formula & space group & method & result \\
\hline
TaNi$_4$Al$_5$ & P4/mmm, #123 & r²SCAN & nearest-neighbour bond length d(Ni–Al) 2.47 angstrom; d$_{NN}$(Ta–Ta) 2.86 angstrom \\
Ba$_2$PrNbO$_6$ & P2$_1$/c, #14 & r²SCAN & nearest-neighbour bond length d(Nb–O) 2.00 angstrom; nearest-neighbour bond length d(Pr–O) 2.37 angstrom; nearest-neighbour bond length d(Ba–O) 2.70 angstrom \\
LaRuB$_2$ & Cmcm, #63 & r²SCAN & d$_{NN}$(B–B) 1.77 angstrom; nearest-neighbour bond length d(Ru–B) 2.17 angstrom; nearest-neighbour bond length d(La–B) 2.85 angstrom \\
SrCu2Se2 & P-3m1 & r²SCAN & nearest-neighbour bond length d(Cu–Se) 2.50 angstrom; nearest-neighbour bond length d(Sr–Se) 3.07 angstrom \\